Computed values

With r2SCAN+rVV10 with HSE06 band edges, we obtain for Ti(0001) on MgO(001) (rock salt structure) an Ec − EF at the interface of 1.96 eV.
Calculations on trigonal ZrS2(0001) with a tetragonal IrO2(110) overlayer with r2SCAN+rVV10 with HSE06 band edges (remark: this method failed a lab check: a barrier's change between two metals on one substrate) yield an Ec − EF at the interface of 0.20 eV and an EF − Ev at the interface of 1.47 eV.
With r2SCAN with hybrid band edges, we obtain for SnxSi1−xO2 (x = 0.6) on GaN (remark: a learned potential made the glass; this method failed a lab check: barrier for electrons) a ΔEc (Sn0.6Si0.4O2 relative to GaN) of -0.202 eV.
With r2SCAN+rVV10 with HSE06 band edges, we obtain for P63/mmc Ti(10-10) on P21/c CaTiSiO5(100) (remark: this method failed a lab check: a barrier's change between two metals on one substrate) an Ec − EF at the interface of 0.33 eV and an EF − Ev at the interface of 4.41 eV.
With r2SCAN+rVV10 with HSE06 band edges, we obtain for Pmmn TaNi3(001) on P63/mmc WS2(0001) (remark: this method failed a lab check: a barrier's change between two metals on one substrate) an Ec − EF at the interface of 0.70 eV and an EF − Ev at the interface of 0.80 eV.
With r2SCAN with hybrid band edges, we obtain for Si0.9La0.1O1.19N0.51 on GaN (remark: a learned potential made the glass; this method failed a lab check: barrier for electrons) a ΔEc (Si0.9La0.1O1.19N0.51 relative to GaN) of 3.348 eV.
Calculations on TiO2 on GaN with r2SCAN with hybrid band edges (remark: a learned potential made the glass; this method failed a lab check: barrier for electrons) yield a ΔEc (TiO2 relative to GaN) of 0.583 eV. In the lab, the interface of GaN with TiO2 shows a conduction band offset of 0.34 eV (GaN's edge is the higher, oxidised Ti film, XPS).
With r2SCAN+rVV10 with HSE06 band edges, we obtain for trigonal GeO2(10-11) with a cubic Al(111) overlayer (remark: this method failed a lab check: a barrier's change between two metals on one substrate) an Ec − EF at the interface of 0.343 eV and an EF − Ev at the interface of 5.09 eV.
Calculations on the interface between CaSi and 3C-SiC(001) with r2SCAN with HSE06 band edges (remark: this method failed its lab check) yield an Ec − EF at the interface of 0.20 eV and an EF − Ev at the interface of 2.02 eV.
Calculations on the interface between Mo and AlN(000-1) with r2SCAN with HSE06 band edges (remark: this method failed its lab check) yield an Ec − EF at the interface of 2.62 eV and an EF − Ev at the interface of 2.99 eV.
Calculations on tetragonal LaOF(100) with a cubic PdAs2(110) overlayer, fit 4 with r2SCAN+rVV10 with HSE06 band edges (remark: this method failed a lab check: a barrier's change between two metals on one substrate) yield an Ec − EF at the interface of 3.59 eV and an EF − Ev at the interface of 2.80 eV.
With r2SCAN+rVV10 with HSE06 band edges, we obtain for P4/mmm TiAl(101) on C2/c Ta2O5(100) (remark: this method failed a lab check: a barrier's change between two metals on one substrate) an Ec − EF at the interface of 0.42 eV and an EF − Ev at the interface of 4.27 eV.